{"formula": "3C-SiC", "case": "interstitial P (P_{i}) diffusion, q = +1, unpaired electrons: 2", "xc": "CCSD(T) embedded in RPA+", "remark": "If the spin changes on the way, to 0 unpaired electrons, the barrier in HSE06 could be as low as 2.20 eV; The program warned of lost_moment; The region's orbitals weren't clearly set apart from the rest in both structures, so the two regions may not be alike; this method missed its lab check", "ΔE_m for three-dimensional migration [eV]": 2.17}
{"formula": "zinc-blende ZnSe", "sg": "F-43m", "case": "interstitial Pt (Pt_{i}) diffusion, q = 0", "xc": "HSE06", "ΔE_m for 3D migration [eV]": 0.63}